First-principles data

## MnCoIrSn [F-43m]
r²SCAN + SOC results
m_orb(Mn) for M ∥ a: 0.040 Bohr magnetons
m_orb(Co) for M ∥ a: 0.024 Bohr magnetons
m_orb(Ir) for M ∥ a: -0.035 Bohr magnetons

## BaNb2O3(PO4)2 [R-3c], at 300 K
r2SCAN results
median mean free path of heat carriers: 3.8 nm
median speed of heat-carrying phonons: 2.1 km/s
median τ_ph (heat carriers): 1.9 ps

## YZnGa [P63/mmc]
r2SCAN results
electric field gradient V_zz at Y: -1.98 ×10²¹ V/m²
EFG asymmetry parameter η at the Y site: 0.00
electric field gradient V_zz at Zn: 7.30 ×10²¹ V/m²
EFG asymmetry parameter η at the Zn site: 0.00
unsigned quadrupole coupling constant (QCC) of Zn: 21.5 MHz
highest zero-field quadrupole resonance frequency of the Zn nuclei: 6.46 MHz

## C20H16Cu2N4O21V8 [P-1]
r²SCAN+rVV10 results
Weiss temperature: -31 K